Calculated properties

Q: What does r2SCAN, harmonic give for AlSbTeZn (R3m, no. 160) (element: Zn)?
A: The upper-to-lower edge frequency ratio of the lowest phonon band gap (r2SCAN, 1 if no gap) is 1.1, the E_ZPE (r2SCAN) is 30.1 meV/atom, the r2SCAN phonon entropy S_ph(298 K) is 146.8 J/(mol K), the mean vibration frequency of zinc atoms with the r²SCAN meta-GGA is 133 1/cm, the ⟨F⟩_Zn (r²SCAN) is 80 N/m and the single-axis r.m.s. atomic displacement √⟨u²⟩ of Zn at T = 0 K (r2SCAN meta-GGA) is 0.0503 angstrom.

Q: What does r2SCAN give for rhodium antimonide (Rh7Sb) (Fm-3m, no. 225)?
A: The E above hull is 18 meV/atom, the cohesive energy is 5.20 eV atom⁻¹, the density of states at the Fermi level is 1.03 per eV per atom, the bare electronic specific heat coefficient γ is 19.44 mJ/(mol K²), the D_calc is 12.14 g/cm^3 and the heat of formation with spin-orbit effects included is -0.119 eV atom⁻¹.

Task: estimate the r2SCAN result for C3NZr4 (R-3m, no. 166).
Answer: E above hull 7 meV/atom, cohesive energy 7.58 eV atom⁻¹, density of states at the Fermi level 0.14 per eV per atom, bare electronic specific heat coefficient γ 2.64 mJ/(mol K²) and D_calc 6.70 g/cm^3

Task: estimate the PBEsol result for intermetallic ZrCu2Zn (Fm-3m, no. 225).
Answer: softest optical mode frequency at q = 0 (negative if unstable) 136.9 1/cm, average linear thermal expansion coefficient at room temperature 12.68 ppm/K, heat-capacity-weighted average of the mode Grüneisen parameters at room temperature 1.902, isobaric heat capacity at room temperature 98.16 J/(mol K) and entropy at 298.15 K 143.68 J/(mol K)

Q: What does r2SCAN give for sodium lithium iridium oxide (Na2Li3IrO6) (C2/m, no. 12)?
A: The E above hull is 47 meV/atom, the cohesive energy is 4.11 eV atom⁻¹, the density of states at the Fermi level is 0.34 per eV per atom, the bare electronic specific heat coefficient γ is 9.5 mJ/(mol K²), the D_calc is 4.81 g/cm^3 and the heat of formation with spin-orbit effects included is -1.535 eV atom⁻¹.

Task: estimate the r2SCAN result for Zr2Pt3Si4 (Cmce).
Answer: E above hull 79 meV/atom, cohesive energy 6.13 eV atom⁻¹, density of states at the Fermi level 0.33 per eV per atom, bare electronic specific heat coefficient γ 6.93 mJ/(mol K²), D_calc 10.39 g/cm^3 and heat of formation with spin-orbit effects included -0.889 eV atom⁻¹

Task: estimate the a learned potential, harmonic, on a structure that the potential relaxed and DFT didn't result for La2MgGeO6 (R-3).
Answer: edge ratio ν_high/ν_low of the lowest-lying vibrational band gap predicted by an ML potential (1 for a gapless spectrum) 1.01, zero-point vibrational energy (ZPVE) from a machine-learning interatomic potential 65.9 meV/atom and harmonic lattice entropy at 298 K from ML force field phonons 195 J/(mol K)

Task: estimate the PBEsol result for C3GeHf4 (Pm-3m, no. 221).
Answer: average linear thermal expansion coefficient at room temperature 8.654 ppm/K, heat-capacity-weighted average of the mode Grüneisen parameters at room temperature 2.139, isobaric heat capacity at room temperature 170.48 J/(mol K) and entropy at 298.15 K 202.64 J/(mol K)

Q: What does r2SCAN+rVV10 give for BaHI (barium hydride iodide) (P4/nmm, no. 129)?
A: The C_V at 50 K is 33.3 J/(mol K), the C_V at 100 K is 44.7 J/(mol K), the C_V at 200 K is 51.9 J/(mol K), the C_V at 298 K is 58.5 J/(mol K), the C_V at 600 K is 69.0 J/(mol K) and the C_V at 1000 K is 72.6 J/(mol K).

Task: estimate the r2SCAN+U result for barium praseodymium nickel oxide (BaPr2NiO5) (Immm, no. 71).
Answer: phonon entropy at 50 K 25.2 J/(mol K), phonon entropy at 100 K 74.7 J/(mol K), phonon entropy at 200 K 167.4 J/(mol K), phonon entropy at 298 K 238.5 J/(mol K), phonon entropy at 600 K 382.5 J/(mol K) and phonon entropy at 1000 K 494.1 J/(mol K)

Q: What does r2SCAN+rVV10 give for amorphous La–Hf–Al–O (14.7 at.% La, 12 at.% Hf, 10.9 at.% Al and 62.4 at.% O) (remark: a learned potential made the glass)?
A: The vibrational entropy at 300 K is 2.51 k_B per atom and the zero-point vibrational energy (ZPVE) is 66.8 meV/atom.

Task: estimate the PBEsol+DMFT result for intermetallic HfFe2Al (Fm-3m, no. 225) (uniaxial [110] strain of -2%).
Answer: electronic specific heat coefficient C_el/T 24.440 mJ/(mol K²)